Simulation summary

We ran r²SCAN on MnPd6Pt [Fm-3m] and found that its real part ε<sub>1</sub> of the complex permittivity for 633 nm light is -13 and its imaginary part of the dielectric function at 633 nm is 15.